First-principles data

intermetallic CaIn7Sn [Fmm2] was studied in r2SCAN, where its calculated energy band gap equals 0.00 eV. M-type LuTaO4 [C2/c] was studied in HSE06, where its calculated energy band gap equals 5.75 eV. Sr2SiSe4 [P21] was studied in HSE06, where its calculated energy band gap equals 3.34 eV. InSeI (indium selenide iodide) [Pnma] was studied in HSE06+D3, where its calculated energy band gap equals 1.59 eV. Within r2SCAN+U, the manganese chromium oxide Mn2CrO6 [P21/c] is found to have a calculated energy band gap of 0.72 eV. paraelectric lithium metatantalate was studied in HSE06, where its calculated energy band gap equals 4.84 eV. In the lab, LiTaO3 (R3c) shows a band gap of 4.7 eV. Within r2SCAN, LuHSe [P63/mmc] is found to have a calculated energy band gap of 2.30 eV. sphalerite zinc monoselenide was studied in HSE06@PBE, where its calculated energy band gap equals 2.37 eV. Experiment gives it a band gap of 2.7 eV (zincblende, 298 K).